Computed values

r2SCAN+U+rVV10 run on KBiNiBr6 (space group P312) finished: m* of holes parallel to the (001) plane = 7.3 m_e, effective hole mass along the crystallographic c axis = 8.5 m_e
r²SCAN run on AcK₄O₁₂Pu₃ (space group I4/mmm) finished: m* of holes parallel to the (001) plane = 9.5 m_e, effective hole mass along the crystallographic c axis = 1.8 m_e
r²SCAN run on GdO₆Pb₂Sb (space group C2/m) finished: b-axis hole effective mass = 1.1 m_e, hole eff. mass (6° from a) = 1.5 m_e, mh at 6° to the (001) plane normal = 3.2 m_e
r²SCAN run on Ba₃O₆PtZn (space group R3̄c) finished: m* of holes parallel to the (001) plane = 6.0 m_e, effective hole mass along the crystallographic c axis = 1.3 m_e